First-principles data

Compound & Space group & System & Theory & Remark & Result & experiment \\
\hline
SrCaNBr & #186 & - & DFT-r2SCAN & - & lowest zone-center optical phonon frequency (negative if imaginary) 50.82 cm-1; relative permittivity ε$_r$ (electronic contribution, averaged over directions) 4.568; directionally averaged long-wavelength refractive index 2.137 & - \\
TiPd$_5$Au$_2$ & #139 & - & DFT-r2SCAN & - & Drude plasma frequency 3.35 eV; rms Fermi velocity ⟨v_F²⟩^(1/2) 3.95 ×10⁵ m/s; λ × ρ$_0$ 22.2 ×10⁻¹⁶ Ω m²; minimum plasma energy ħω_p 3.26 eV; largest principal plasma frequency 3.53 eV; best-axis ρλ 21.5 ×10⁻¹⁶ Ω m² & - \\
cubic ScNiSb(100)/tetragonal Cu$_2$HgSiTe$_4$(001) heterostructure & - & - & r2SCAN+rVV10 with HSE06 band edges & - & valence band step from Cu$_2$HgSiTe$_4$ to ScNiSb 0.682 eV; conduction band step from Cu$_2$HgSiTe$_4$ to ScNiSb 0.348 eV & - \\
Bi$_2$In$_2$Se$_5$ & #164 & - & r2SCAN+rVV10 & - & interband part of Im ε(ω) at a photon energy of 0.5 eV 35; interband part of Im ε(ω) at a photon energy of 0.75 eV 17; interband part of Im ε(ω) at a photon energy of 1 eV 8.5; interband part of Im ε(ω) at a photon energy of 1.25 eV 9.3; interband part of Im ε(ω) at a photon energy of 1.5 eV 12; interband part of Im ε(ω) at a photon energy of 2 eV 21 & - \\
C5H13Cl3N2Zn & P21 & - & r2SCAN+rVV10 & - & energy above the ground-state hull 85 meV atom⁻¹; E$_{coh}$ per atom 3.94 eV/atom; D$_{calc}$ 1.78 g/cm³ & - \\
CsMn2P2 & I4/mmm & - & DFT-r2SCAN & - & total magnetic moment per atom 0.00 μB per atom & - \\
BiCuSe$_2$ & #62 & - & r2SCAN+rVV10 & - & energy above the ground-state hull 26 meV atom⁻¹; E$_{coh}$ per atom 3.33 eV/atom; D$_{calc}$ 7.28 g/cm³; formation enthalpy with spin-orbit coupling -0.260 eV/atom & BiCuSe2 (phase not stated): formation enthalpy -105.9 kJ/mol (298 K, EMF) \\
NH$_4$MnPO$_4$·H$_2$O & #62 & - & r2SCAN+U+rVV10 & - & N-site V$_{zz}$ 1.05 ×10²¹ V/m²; η of the EFG at N 0.80; absolute value of eQV_zz/h at the nitrogen nucleus 0.520 MHz; highest NQR transition frequency for N 0.494 MHz; Mn-site V$_{zz}$ 0.92 ×10²¹ V/m²; η of the EFG at Mn 0.92 & - \\
SrAg$_2$Zn(11$\bar{2}$0) surface & #166 & slab thickness = 4.5 Å & DFT-r2SCAN & - & mean nearest-neighbor separation 2.798 Å; film thickness measured between the outermost atomic centers 2.413 Å; minimum atomic pair distance r$_{min}$ 2.654 Å & - \\
La$_2$SbS$_5$ & #55 & - & DFT-r2SCAN & - & mean Bader atomic volume of lanthanum 20.2 Å³; mean Bader atomic volume of antimony 17.7 Å³; mean Bader atomic volume of sulfur 25.2 Å³ & - \\
CaCoRuGe$_2$ & #5 & - & vdW-DF3-opt2 & doubtful: it includes the strain energy of another functional's geometry & energy relative to the I$\bar{4}$m2 ordering -4.794 meV atom⁻¹ & - \\
Ti$_3$FeRh$_4$ & #12 & - & DFT-r2SCAN & - & saturation magnetization 0.33 T; spin polarisation at the Fermi level -33 % & - \\
LaAc$_2$GaN$_3$ & #4 & - & DFT-r2SCAN & - & ΔH$_f$ -1.24 eV/atom & - \\
BaPt$_3$Cu$_2$ & #191 & - & DFT-r2SCAN & - & energy below which phonons contribute half of the electrical resistivity at 77 K 10 meV & - \\
Ni$_3$VSe$_2$S$_2$ & #35 & - & DFT-r2SCAN & - & V-site V$_{zz}$ 0.69 ×10²¹ V/m²; η of the EFG at V 0.73; absolute value of eQV_zz/h at the vanadium nucleus 0.869 MHz; highest NQR transition frequency for V 0.176 MHz; Se-site V$_{zz}$ -10.4 ×10²¹ V/m²; η of the EFG at Se 0.02 & - \\
In$_2$RuI$_8$ & #12 & - & r2SCAN+rVV10 & - & electron occupation of the 5s subshell per indium atom 1.1; mean energy of the filled indium 5s states measured from the valence band edge -6.39 eV; electron occupation of the 5p subshell per indium atom 1.6; electron occupation of the 4d subshell per ruthenium atom 7.3; mean energy of the filled ruthenium 4d states measured from the valence band edge -1.46 eV; electron occupation of the 5p subshell per iodine atom 5.1 & - \\